La3Cu3Sb4 in I-43d, +1.5% biaxial strain in the (110) plane, other dimensions held by PBEsol -> absorption edge at α = 10 μm⁻¹ 1.096 eV, spectral reflectance at 589 nm 54.46 %, n(589 nm) 4.403, Im(ñ) at 589 nm 3.079, n(193 nm) 1.153, Im(ñ) at 193 nm 2.216
AgFe(SO4)2 in C2/m, (110) surface, ending in O over S and O, from the bulk band edges by HSE06 -> surface electron affinity 7.36 eV
SrBr2 in Pnma, No. 62, conduction electrons by HSE06+SOC -> maximum power factor divided by relaxation time at 300 K 2.7 ×10¹⁰ W/(m K² s)
Ba4LaO5 in R-3m, No. 166 by r2SCAN -> G-modulus 41 GPa, modulus of elasticity in tension 107 GPa